Computed values

Within r2SCAN+rVV10, P63/mmc Ta4AlC3(0001) on Pmmn Cu3Sn(100) is found to have a work of separation (WoS) of 3.70 J m-2, a shortest nearest-neighbor distance across the interface of 2.59 Å and a work function difference (Ta4AlC3 minus Cu3Sn) of 0.172 eV.
orthorhombic GeSiO4 in Cmmm ((010) biaxial strain, ε = +0.8%) was studied in MACE-MPA-0 (machine-learned potential), where its energy relative to the unstrained structure equals 2.546 meV per atom and its avg. in-plane stress (+ = tension) equals 5.651 GPa.
orthorhombic NiPd3 in Pnnm was studied in r2SCAN + spin-orbit coupling, where its magnetic hardness parameter κ equals 1.48, its upper bound on (BH)_max equals 33 kJ/m³ and its spin magnetisation equals 0.41 T.
monoclinic Sr3Ca5Mn8O24(1 0 1) in Pm was studied in DFT (r2SCAN) (remark: may be polar), where its γ_surf equals 1.35 J m-2.